β-HgS (space group F-43m), +0.5% uniaxial strain along [001]; r²SCAN; theoretical density 7.412 g/cm^3; mean nearest-neighbour (NN) spacing 2.568 Å; shortest center-to-vertex distance in the Hg coordination polyhedron 2.568 Å; first-shell Hg bond distance (max.) 2.568 Å; average lateral strain -0.222 % [observed: unstrained HgS (black, cubic, F-43m): density 7.7 g/cm³ (298 K)]
zinc-blende MgSe (space group F-43m), Cr substituting for Mg, 3.7% Cr; Hartree-Fock; net spin magnetisation per cell 4 μ_B; largest on-site spin moment 3.768 μ_B
dysprosium cobalt silicide (Dy₂CoSi₂) (space group C2/m, No. 12); r²SCAN; nearest-neighbour Co–Si distance 2.33 Å; nearest-neighbour Dy–Si distance 2.88 Å
hafnium titanium cobalt silicide (HfTiCoSi₂) (space group I4̄m2, No. 119); MACE-MPA-0 (machine-learned potential); K_0 148 GPa
InAlO (space group Imma); r²SCAN; V/N 17.5 Å³/atom
Na2PtCl2F4 (space group C2/m); r²SCAN; E_form -1.93 eV/atom
interface between VIr and 4H-SiC (0001); r²SCAN; interfacial energy γ 1.24 J m-2
intermetallic ScAu₄Sn (space group P6/mmm, No. 191); LDA; density of states within about 0.2 eV of the Fermi energy 0.422 states/eV per atom
nickel rhodium fluoride (NiRhF₆) (space group R3̄, No. 148), (011̄2) surface plane, outermost layer half a plane of F, subsurface 2 F and NiRh; r²SCAN; position of filled surface states above the valence band edge 0.12 eV; mean of the two principal surface stresses (tension positive) 0.4 N/m
Hf2AlSn (space group P21/m); r²SCAN; V_zz at the Al nucleus -1.31 ×10²¹ V/m²; EFG asymmetry (Al) 0.23; magnitude of C_Q(Al) 4.64 MHz; Al NQR frequency ν_NQR (highest line) 1.38 MHz; V_zz at the Sn nucleus -2.12 ×10²¹ V/m²; EFG asymmetry (Sn) 0.03
cesium actinium sulfide (CsAcS₂) (space group R3m, No. 160); PBEsol; K_0 35 GPa
BaSr2Sb2 (space group P-3m1); r2SCAN+rVV10; single-axis rms displacement u_rms (Ba, 0 K) 0.045 Å; single-axis rms displacement u_rms (Sr, 0 K) 0.048 Å; single-axis rms displacement u_rms (Sb, 0 K) 0.043 Å
barium lanthanum uranium oxide (Ba₂LaUO₆) (space group R3̄, No. 148); r2SCAN+U; electron DOS effective mass 6.2 m_e; 300 K effective density of conduction-band states N_C 3.9e+20 cm^-3; separation between the lowest conduction band and the next one of the same spin 0.00 eV; hole DOS mass m_dh 36 m_e; hole effective density of states (Nv) at 300 K 5.4e+21 cm^-3; energy separation to the next valence band of the same spin 1.27 eV
BAs (110) deposited on AlGaAs₂ (100) [zincblende (110)], lattice match 2; r2SCAN+rVV10; work of separation 1.43 J m-2; shortest film–substrate distance 2.04 Å; interface dipole 0.577 eV
NbRb₂SeCl₅ (space group I4mm, No. 107), at 2 GPa; r²SCAN; wavenumber of the lowest-lying optical phonon at the Brillouin zone centre (negative if imaginary) 35.39 cm^-1; average ε_∞ 3.762; directionally averaged long-wavelength refractive index 1.940
lead magnesium selenide (Pb₃MgSe₄) (space group R3̄m, No. 166); HSE06; calculated E_gap 0.75 eV
ordered In₀.₂₅Ga₁.₇₅O₃ (space group P1̄, No. 2); r2SCANh; V/N 10.8 Å³/atom
magnesium nickel chromium oxide (Mg₆NiCrO₈) (space group P4/mmm, No. 123); r2SCAN+U; Ni 3d orbital occupancy per atom 8.3; occupied Ni 3d band center relative to the valence band maximum -4.79 eV; Cr 3d orbital occupancy per atom 4.5; occupied Cr 3d band center relative to the valence band maximum -2.93 eV; O 2p orbital occupancy per atom 5.4; occupied O 2p band center relative to the valence band maximum -5.66 eV
molybdenum trisulphide (MoS₃) (space group P6₃, No. 173); PBEsol; wavenumber of the lowest-lying optical phonon at the Brillouin zone centre (negative if imaginary) -74.91 cm^-1
iron zirconium silicide (Fe₂ZrSi₂) (space group I4/mmm, No. 139); LDA (remark: doubtful: it includes the strain energy of another functional's geometry); E_form -0.70 eV/atom
intermetallic RhPt₂Ga₂ (space group P3̄m1, No. 164); r²SCAN; K_0 186 GPa
zinc-blende gallium(III) phosphide, zinc interstitial migration, +2 charge state; HSE06; migration barrier in all three dimensions 0.66 eV
IrSn on BAs(110); r2SCAN with HSE06 band edges (remark: this method failed its lab check); n-type Schottky barrier height 1.53 eV; p-type Schottky barrier height 0.23 eV
BiAgP₂S₆ (space group P1̄, No. 2), Cl_S, site 2i at 0.18 0.82 0.08, in the growth that favours it most; r2SCAN+rVV10 with HSE06 band edges; defect formation energy at mid-gap 0.51 eV